{"compound": "perovskite erbium orthoferrite", "method": "r2SCAN+U", "maximum sphere-projected spin moment ms without 4f moments [Bohr magnetons]": 3.93, "avg. spin splitting (VBM − 1 eV to VBM) [eV]": 0.021, "average spin splitting in the lowest 1 eV of unoccupied states [eV]": 0.006, "energy difference E_non-AM − EAM between the most stable non-altermagnetic and altermagnetic orders [meV per magnetic atom]": 27}
{"compound": "Nd4Ni3O8", "space_group": "#139", "method": "r2SCAN+U", "maximum sphere-projected spin moment ms without 4f moments [Bohr magnetons]": 1.38}